First-principles data

Task: estimate the TM result for Sr3Tl (space group P4/mmm, no. 123).
Answer: cell volume (4 atoms) 173.0 Å³ and volume per atom 43.25 Å³

Task: estimate the PET-OMAD-S (machine-learned potential) result for Mo3Ag (space group P4/mmm, no. 123).
Answer: cell volume V (Z = 1) 62.58 Å³

Q: What does r2SCAN+rVV10 give for BaIn2Bi (space group Cmcm, no. 63)?
A: The unit-cell volume is 541.6 Å³, the number of formula units Z is 4 and the volume per atom is 33.85 Å³.

Task: estimate the DFT-HSE06 result for LuInF4 (space group C2/c, no. 15).
Answer: cell volume V 459.6 Å³, number of formula units Z 4 and volume per atom 19.15 Å³